{"compound": "C15H13MnNO5", "space_group": "#2", "method": "r2SCAN+rVV10", "calculated a_V (lowest direct gap) [eV]": 2.08, "d ln μ/d ln V of the magnetic moment μ": 0.06, "incompressibility K [GPa]": 19.6}
{"compound": "Mg3N4W", "space_group": "#31", "method": "DFT-r2SCAN", "calculated a_V (lowest direct gap) [eV]": -2.34, "incompressibility K [GPa]": 128}
{"compound": "AsFO4Zr", "space_group": "#12", "method": "DFT-r2SCAN", "calculated a_V (lowest direct gap) [eV]": -7.64, "incompressibility K [GPa]": 118}
{"compound": "GeHg2O4", "space_group": "#70", "method": "DFT-r2SCAN", "calculated a_V (lowest direct gap) [eV]": 1.92}